When Na2MnRh2Se6 (#12) is calculated with r²SCAN, the first-neighbor distance r(Mn–Se) is 2.50 Å, the first-neighbor distance r(Rh–Se) is 2.50 Å and the first-neighbor distance r(Na–Se) is 2.98 Å.
We ran r²SCAN on Y3Co6Sn5 (#71) and found that its nearest-neighbour Co–Co distance is 2.52 Å, its first-neighbor distance r(Co–Sn) is 2.58 Å and its first-neighbor distance r(Y–Co) is 3.01 Å.
When VCoRh2 (P4/mmm) is calculated with r²SCAN, the first-neighbor distance r(Co–Rh) is 2.61 Å and the first-neighbor distance r(V–Rh) is 2.61 Å.
When Sc6TeSe5 (#12) is calculated with r²SCAN, the first-neighbor distance r(Sc–Se) is 2.62 Å and the first-neighbor distance r(Sc–Te) is 2.92 Å.
We ran r²SCAN on ZrNb3Mn8 (#8) and found that its nearest-neighbour Mn–Mn distance is 2.46 Å, its first-neighbor distance r(Nb–Mn) is 2.81 Å and its first-neighbor distance r(Zr–Mn) is 2.94 Å.
When Sc3ZnGa2 (#123) is calculated with r²SCAN, the first-neighbor distance r(Sc–Zn) is 2.87 Å and the first-neighbor distance r(Sc–Ga) is 2.88 Å.
When La2Zn2Ge (#12) is calculated with r²SCAN, the nearest-neighbour Zn–Zn distance is 2.45 Å, the first-neighbor distance r(Zn–Ge) is 2.49 Å, the first-neighbor distance r(La–Zn) is 3.20 Å and the first-neighbor distance r(La–Ge) is 3.22 Å.
When Mn2AuN (#11) is calculated with r²SCAN, the first-neighbor distance r(Mn–N) is 2.02 Å and the first-neighbor distance r(Mn–Au) is 2.75 Å.
When CuMgZn2S4 (#121) is calculated with r²SCAN, the first-neighbor distance r(Cu–S) is 2.29 Å, the first-neighbor distance r(Zn–S) is 2.33 Å and the first-neighbor distance r(Mg–S) is 2.44 Å.
When C20H6F12O12S4 (#2) is calculated with r2SCAN+rVV10, the first-neighbor distance r(C–H) is 1.08 Å, the first-neighbor distance r(C–F) is 1.32 Å, the nearest-neighbour C–C distance is 1.36 Å, the first-neighbor distance r(C–O) is 1.39 Å and the first-neighbor distance r(O–S) is 1.42 Å.
We ran r2SCAN+rVV10 on PdS2O6F2 (#147) and found that its first-neighbor distance r(S–O) is 1.45 Å, its first-neighbor distance r(S–F) is 1.56 Å and its first-neighbor distance r(Pd–O) is 2.21 Å.
When Sc3Ir2In (#123) is calculated with r²SCAN, the first-neighbor distance r(Sc–Ir) is 2.76 Å and the nearest-neighbour In–In distance is 3.14 Å.
When Ca3Zn2As4 (C2/m) is calculated with r²SCAN, the nearest-neighbour As–As distance is 2.48 Å, the first-neighbor distance r(Zn–As) is 2.54 Å and the first-neighbor distance r(Ca–As) is 2.95 Å.
When Tl2CeCu2S4 (#12) is calculated with r²SCAN, the first-neighbor distance r(Cu–S) is 2.31 Å, the first-neighbor distance r(Ce–S) is 2.74 Å and the first-neighbor distance r(Tl–S) is 3.18 Å.
When Ta4CP2 (P-62m) is calculated with r²SCAN, the first-neighbor distance r(Ta–C) is 2.17 Å and the first-neighbor distance r(Ta–P) is 2.52 Å.
When MoZn5 (#65) is calculated with r²SCAN, the nearest-neighbour Zn–Zn distance is 2.60 Å and the first-neighbor distance r(Mo–Zn) is 2.71 Å.
We ran r2SCAN+rVV10 on AgTa4S8 (#6) and found that its first-neighbor distance r(Ag–S) is 2.38 Å and its first-neighbor distance r(Ta–S) is 2.43 Å.
We ran r²SCAN on BaPd2Si2 (#63) and found that its first-neighbor distance r(Pd–Si) is 2.40 Å and its first-neighbor distance r(Ba–Si) is 3.40 Å.
We ran r²SCAN on HoIr2Si2 (#129) and found that its first-neighbor distance r(Ir–Si) is 2.35 Å and its first-neighbor distance r(Ho–Ir) is 3.11 Å.
When La4O4Se2S (#38) is calculated with r²SCAN, the first-neighbor distance r(La–O) is 2.35 Å, the nearest-neighbour Se–Se distance is 2.48 Å and the first-neighbor distance r(Se–S) is 3.08 Å.
We ran r²SCAN on PdCuAgAu (#99) and found that its first-neighbor distance r(Pd–Cu) is 2.58 Å, its first-neighbor distance r(Cu–Au) is 2.66 Å and its first-neighbor distance r(Pd–Ag) is 2.82 Å.
We ran r²SCAN on CaP7 (#14) and found that its nearest-neighbour P–P distance is 2.18 Å and its first-neighbor distance r(Ca–P) is 3.00 Å.
We ran r2SCAN+U on Ga3UI7 (Cm) and found that its first-neighbor distance r(Ga–I) is 2.99 Å and its first-neighbor distance r(U–I) is 3.03 Å.
When Ti4ZnAl4 (#139) is calculated with r²SCAN, the first-neighbor distance r(Ti–Al) is 2.75 Å and the first-neighbor distance r(Zn–Al) is 2.80 Å.